At the r2SCAN + SOC level, Lu2MgGe2 in P4/mbm, #127 (remark: The undoped crystal's own electrons and holes change the coefficient by 10 μV/K or more up to 10²¹ per cm³ at 300 K, up to 10²¹ at 600 K and up to 10²¹ at 900 K, and the second set's often at heavier doping and lower temperature too. Those values hang on the overlap, and on giving electrons and holes the same relaxation time. r2SCAN can close a real gap. HSE06 gives these bands no gap) shows a σ/τ at zero doping and T = 300 K of 170 ×10¹⁸ per Ω m s, a σ/τ at zero doping and T = 600 K of 170 ×10¹⁸ per Ω m s and a σ/τ at zero doping and T = 900 K of 170 ×10¹⁸ per Ω m s. At the r2SCAN + SOC level, Cs2Te5 in Cmcm (remark: The undoped crystal's own electrons and holes change the coefficient by 10 μV/K or more up to 10¹⁸ per cm³ at 600 K and up to 10¹⁹ at 900 K, and the second set's often at heavier doping and lower temperature too. Those values, of which some even have their sign reversed, hang on the gap, and on giving electrons and holes the same relaxation time. r2SCAN usually makes a gap too narrow. HSE06 gives these bands a gap of 0.83 eV) shows an a-axis electrical conductivity per relaxation time σ/τ of the undoped material at 300 K of 0.00011 ×10¹⁸ per Ω m s, an a-axis electrical conductivity per relaxation time σ/τ of the undoped material at 600 K of 0.032 ×10¹⁸ per Ω m s, an a-axis electrical conductivity per relaxation time σ/τ of the undoped material at 900 K of 0.24 ×10¹⁸ per Ω m s, a σb/τ (undoped, 300 K) of 0.00024 ×10¹⁸ per Ω m s, a σb/τ (undoped, 600 K) of 0.082 ×10¹⁸ per Ω m s and a σb/τ (undoped, 900 K) of 0.88 ×10¹⁸ per Ω m s. According to HSE06 + SOC, Ca2Bi2O2S3 in C2/m, #12 has a σ/τ at zero doping and T = 900 K of 0.00012 ×10¹⁸ per Ω m s. At the r2SCAN + SOC level, CuZn2GaTe4 in I-42m (remark: The undoped crystal's own electrons and holes change the coefficient by 10 μV/K or more up to 10¹⁸ per cm³ at 900 K, and the second set's often at heavier doping and lower temperature too. Those values hang on the gap, and on giving electrons and holes the same relaxation time. r2SCAN usually makes a gap too narrow. HSE06 gives these bands a gap of 1.54 eV) shows a σ/τ at zero doping and T = 600 K of 0.00030 ×10¹⁸ per Ω m s and a σ/τ at zero doping and T = 900 K of 0.014 ×10¹⁸ per Ω m s. According to r2SCAN + SOC, TlAgSe in Pnma (remark: The undoped crystal's own electrons and holes change the coefficient by 10 μV/K or more up to 10¹⁸ per cm³ at 600 K and up to 10¹⁹ at 900 K, and the second set's often at heavier doping and lower temperature too. Those values, of which some even have their sign reversed, hang on the gap, and on giving electrons and holes the same relaxation time. r2SCAN usually makes a gap too narrow. HSE06 gives these bands a gap of 0.99 eV) has a σ/τ at zero doping and T = 600 K of 0.0061 ×10¹⁸ per Ω m s and a σ/τ at zero doping and T = 900 K of 0.14 ×10¹⁸ per Ω m s. According to HSE06 + SOC, BaAlSiH in P3m1 has an a-axis electrical conductivity per relaxation time σ/τ of the undoped material at 600 K of 0.00017 ×10¹⁸ per Ω m s, an a-axis electrical conductivity per relaxation time σ/τ of the undoped material at 900 K of 0.015 ×10¹⁸ per Ω m s, an intrinsic σ/τ along c at 600 K of 5.6e-05 ×10¹⁸ per Ω m s and an intrinsic σ/τ along c at 900 K of 0.0053 ×10¹⁸ per Ω m s. At the HSE06 + SOC level, WMoSe4 in P-3m1, #164 shows an a-axis electrical conductivity per relaxation time σ/τ of the undoped material at 900 K of 0.0056 ×10¹⁸ per Ω m s. According to r2SCAN + SOC, Ba3Bi2TeO9 in P-3c1, #165 has a σ/τ at zero doping and T = 900 K of 0.00015 ×10¹⁸ per Ω m s. According to HSE06 + SOC, LaTe3 in Cmcm has an intrinsic σ/τ along c at 300 K of 1100 ×10¹⁸ per Ω m s, an intrinsic σ/τ along c at 600 K of 1100 ×10¹⁸ per Ω m s and an intrinsic σ/τ along c at 900 K of 1100 ×10¹⁸ per Ω m s. According to HSE06 + SOC, Ag6SeSF2 in P1 has a σ/τ at zero doping and T = 900 K of 0.0026 ×10¹⁸ per Ω m s. According to HSE06 + SOC, HgCdSe2 in Pmn21, #31 has a σ/τ at zero doping and T = 300 K of 2e-05 ×10¹⁸ per Ω m s, a σ/τ at zero doping and T = 600 K of 0.014 ×10¹⁸ per Ω m s and a σ/τ at zero doping and T = 900 K of 0.16 ×10¹⁸ per Ω m s. At the r2SCAN + SOC level, NaCu2NbS4 in Ama2, #40 shows a σ/τ at zero doping and T = 900 K of 8.4e-05 ×10¹⁸ per Ω m s. According to r2SCAN + SOC, Cu2InAlS4 in I-42m (remark: The undoped crystal's own electrons and holes change the coefficient by 10 μV/K or more up to 10¹⁸ per cm³ at 900 K, and the second set's often at heavier doping and lower temperature too. Those values hang on the gap, and on giving electrons and holes the same relaxation time. r2SCAN usually makes a gap too narrow. HSE06 gives these bands a gap of 1.75 eV) has an a-axis electrical conductivity per relaxation time σ/τ of the undoped material at 600 K of 0.0012 ×10¹⁸ per Ω m s, an a-axis electrical conductivity per relaxation time σ/τ of the undoped material at 900 K of 0.042 ×10¹⁸ per Ω m s, an intrinsic σ/τ along c at 600 K of 0.00094 ×10¹⁸ per Ω m s and an intrinsic σ/τ along c at 900 K of 0.030 ×10¹⁸ per Ω m s. At the HSE06 hybrid DFT level, NdPt3B in P4mm, #99 shows a σ/τ at zero doping and T = 300 K of 350 ×10¹⁸ per Ω m s, a σ/τ at zero doping and T = 600 K of 350 ×10¹⁸ per Ω m s and a σ/τ at zero doping and T = 900 K of 350 ×10¹⁸ per Ω m s. At the r2SCAN + SOC level, Ba2SrCaSb2O in Immm, #71 (remark: The undoped crystal's own electrons and holes change the coefficient by 10 μV/K or more up to 10¹⁹ per cm³ at 900 K, and the second set's often at heavier doping and lower temperature too. Those values hang on the gap, and on giving electrons and holes the same relaxation time. r2SCAN usually makes a gap too narrow. HSE06 gives these bands a gap of 0.76 eV) shows an intrinsic σ/τ along c at 300 K of 3.7e-06 ×10¹⁸ per Ω m s, an intrinsic σ/τ along c at 600 K of 0.0021 ×10¹⁸ per Ω m s and an intrinsic σ/τ along c at 900 K of 0.021 ×10¹⁸ per Ω m s. At the HSE06 + SOC level, In2Te2Se in Cc, #9 shows an intrinsic conductivity per unit relaxation time (σ/τ) along the best-conducting principal axis at T = 900 K of 0.00039 ×10¹⁸ per Ω m s, a second-largest eigenvalue of the σ/τ tensor at zero doping and 900 K of 0.00037 ×10¹⁸ per Ω m s and an undoped electrical conductivity normalised by relaxation time τ (third principal axis, 900 K) of 0.00032 ×10¹⁸ per Ω m s. At the r2SCAN + SOC level, Cu2SiSe2S in Cmc21 (remark: The undoped crystal's own electrons and holes change the coefficient by 10 μV/K or more up to 10¹⁸ per cm³ at 900 K, and the second set's often at heavier doping and lower temperature too. Those values hang on the gap, and on giving electrons and holes the same relaxation time. r2SCAN usually makes a gap too narrow. HSE06 gives these bands a gap of 1.87 eV) shows an a-axis electrical conductivity per relaxation time σ/τ of the undoped material at 600 K of 0.00014 ×10¹⁸ per Ω m s, an a-axis electrical conductivity per relaxation time σ/τ of the undoped material at 900 K of 0.0099 ×10¹⁸ per Ω m s, a σb/τ (undoped, 600 K) of 0.00011 ×10¹⁸ per Ω m s, a σb/τ (undoped, 900 K) of 0.0078 ×10¹⁸ per Ω m s, an intrinsic σ/τ along c at 600 K of 0.00015 ×10¹⁸ per Ω m s and an intrinsic σ/τ along c at 900 K of 0.011 ×10¹⁸ per Ω m s. According to r2SCAN + SOC, Zn2Ge2AsP3 in C2, #5 has an intrinsic conductivity per unit relaxation time (σ/τ) along the best-conducting principal axis at T = 900 K of 0.0039 ×10¹⁸ per Ω m s, a second-largest eigenvalue of the σ/τ tensor at zero doping and 900 K of 0.0035 ×10¹⁸ per Ω m s and an undoped electrical conductivity normalised by relaxation time τ (third principal axis, 900 K) of 0.0035 ×10¹⁸ per Ω m s. At the HSE06 + SOC level, SrSn3Te4 in P4/mmm, #123 shows an a-axis electrical conductivity per relaxation time σ/τ of the undoped material at 300 K of 0.0026 ×10¹⁸ per Ω m s, an a-axis electrical conductivity per relaxation time σ/τ of the undoped material at 600 K of 0.17 ×10¹⁸ per Ω m s, an a-axis electrical conductivity per relaxation time σ/τ of the undoped material at 900 K of 1.1 ×10¹⁸ per Ω m s, an intrinsic σ/τ along c at 300 K of 0.0020 ×10¹⁸ per Ω m s, an intrinsic σ/τ along c at 600 K of 0.096 ×10¹⁸ per Ω m s and an intrinsic σ/τ along c at 900 K of 0.48 ×10¹⁸ per Ω m s. At the HSE06 + SOC level, Bi2Sn4Se7 in C2/m, #12 shows a σ/τ at zero doping and T = 300 K of 9.1 ×10¹⁸ per Ω m s, a σ/τ at zero doping and T = 600 K of 18 ×10¹⁸ per Ω m s and a σ/τ at zero doping and T = 900 K of 25 ×10¹⁸ per Ω m s. At the HSE06 + SOC level, IrSbS in Pca21, #29 shows an a-axis electrical conductivity per relaxation time σ/τ of the undoped material at 900 K of 0.00013 ×10¹⁸ per Ω m s, a σb/τ (undoped, 900 K) of 0.00014 ×10¹⁸ per Ω m s and an intrinsic σ/τ along c at 900 K of 0.00012 ×10¹⁸ per Ω m s. At the r2SCAN + SOC level, Nb2PdS5 in C2/m, #12 (remark: The undoped crystal's own electrons and holes change the coefficient by 10 μV/K or more up to 10²¹ per cm³ at 300 K, up to 10²¹ at 600 K and up to 10²¹ at 900 K, and the second set's often at heavier doping and lower temperature too. Those values, of which some even have their sign reversed, hang on the overlap, and on giving electrons and holes the same relaxation time. r2SCAN can close a real gap. HSE06 gives these bands no gap) shows a σ/τ at zero doping and T = 300 K of 20 ×10¹⁸ per Ω m s, a σ/τ at zero doping and T = 600 K of 23 ×10¹⁸ per Ω m s and a σ/τ at zero doping and T = 900 K of 26 ×10¹⁸ per Ω m s. At the r2SCAN + SOC level, vacancy-ordered double perovskite Rb2PtI6 (remark: The undoped crystal's own electrons and holes change the coefficient by 10 μV/K or more up to 10¹⁹ per cm³ at 600 K and up to 10²⁰ at 900 K, and the second set's often at heavier doping and lower temperature too. Those values, of which some even have their sign reversed, hang on the gap, and on giving electrons and holes the same relaxation time. r2SCAN usually makes a gap too narrow. HSE06 gives these bands a gap of 0.91 eV) shows a σ/τ at zero doping and T = 300 K of 0.0014 ×10¹⁸ per Ω m s, a σ/τ at zero doping and T = 600 K of 0.19 ×10¹⁸ per Ω m s and a σ/τ at zero doping and T = 900 K of 1.2 ×10¹⁸ per Ω m s. At the HSE06 + SOC level, Y3AlC3 in Pmma, #51 shows an intrinsic σ/τ along c at 300 K of 130 ×10¹⁸ per Ω m s, an intrinsic σ/τ along c at 600 K of 130 ×10¹⁸ per Ω m s and an intrinsic σ/τ along c at 900 K of 120 ×10¹⁸ per Ω m s.